Calculated properties

At the PBEsol level, Ta₃Cr (P4/mmm, no. 123) shows a calculated band gap of 0.00 eV. According to HSEsol, monoclinic NiP₂ has a calculated band gap of 1.09 eV. Measurements on it find a band gap of 0.5 eV (monoclinic, polycrystal, thermal gap, extrapolated to 0 K, resistivity versus temperature). According to HSE06, CsAgCeCl₆ (P3̄1c, no. 163) has a calculated band gap of 2.09 eV. At the HSE06 level, AgPtO2 (P2/m) shows a calculated band gap of 1.66 eV. At the HSE06@PBE level, Pb4Bi4Se5Te5 (Pm) (+2.4% biaxial strain in the (001) plane, other dimensions held) shows a calculated band gap of 1.03 eV. At the r²SCAN level, CoIr (P2/m) shows a calculated band gap of 0.00 eV. According to AM05, TiTaNb₂W₄ (C2/m, no. 12) has a calculated band gap of 0.00 eV. According to r²SCAN, ZnCdMnNbO₆ (P1, no. 1) (AFM, alternating (100) planes) has a calculated band gap of 1.44 eV. According to r²SCAN, Y₅Zn₂In (I4/mcm, no. 140) has a calculated band gap of 0.00 eV. According to r2SCAN+rVV10, La2RuIr3 (P-3m1) has a calculated band gap of 0.00 eV. At the RPBE level, HgF (I4/mmm, no. 139) shows a calculated band gap of 2.92 eV. At the HSE06 level, ordered Hg₀.₇₅Zn₀.₂₅Cl₂ (R3̄m, no. 166) shows a calculated band gap of 3.40 eV.